First-principles data

According to r2SCAN, Fr₄Sr₃F₁₀ in I4/mmm, no. 139 has a formation energy relative to the convex hull of 5 meV atom⁻¹, a D_calc of 5.69 g cm⁻³ and a formation energy with SOC of -3.539 eV atom⁻¹.
At the r2SCAN+rVV10 level, Na4ThSe4 in C2/m shows a formation energy from the elements of -1.54 eV atom⁻¹.